First-principles data

CoSiN₂ (P6₃/mmc), using the CoCN₂ cell parameters | PBEsol+DMFT | electronic heat capacity coefficient: 5.344 mJ/(mol K²)
Pt₂Y₃ (P-3m1) | r²SCAN | distance to the convex hull: 29 meV per atom | E_coh: 5.86 eV per atom | density of states at the Fermi level: 0.46 per eV per atom | bare Sommerfeld coefficient: 5.45 mJ/(mol K²) | mass density: 8.85 g/cc | E_form (SOC): -1.098 eV per atom
In₁₆Ni₃La₄ (P4/mmm) | r²SCAN | distance to the convex hull: 23 meV per atom | E_coh: 3.43 eV per atom | density of states at the Fermi level: 0.42 per eV per atom | bare Sommerfeld coefficient: 22.5 mJ/(mol K²) | mass density: 7.73 g/cc
Ga₄CaO₇ (Pmn2₁) | r²SCAN | S_vib(50 K): 26 J/(mol K) | S_vib(100 K): 78 J/(mol K) | S_vib(200 K): 175 J/(mol K) | S_vib(298 K): 256 J/(mol K) | S_vib(600 K): 433 J/(mol K) | S_vib(1000 K): 577 J/(mol K)